{"compound": "Mg3MoAs4", "space_group": "#31", "method": "PBEsol", "Debye temperature from elastic constants [K]": 167.9}
{"compound": "Pb2(BO3)Br", "space_group": "#150", "method": "r2SCAN", "per-atom electron population of the occupied O(2p) states": 4.9, "barycentre of the filled part of the O 2p band referenced to the valence band edge Ev [eV]": -3.18, "per-atom electron population of the occupied Br(4p) states": 5.5, "barycentre of the filled part of the Br 4p band referenced to the valence band edge Ev [eV]": -1.12}
{"compound": "CdZn5SSe5", "space_group": "#8", "method": "PBEsol", "remark": "doubtful", "⟨ε∞⟩": 7.147, "directionally averaged long-wavelength refractive index": 2.673}
{"compound": "InGaZnO4 (indium gallium zinc oxide)", "space_group": "#10", "system": "pair made of an aluminum-on-gallium substitution and a vacancy on the gallium sublattice, chemically ordered alloy", "method": "r2SCAN", "remark": "Al_Ga–v_Ga can rearrange into a lower defect", "metastable ε(-2/-1) − Ev [eV]": 0.69}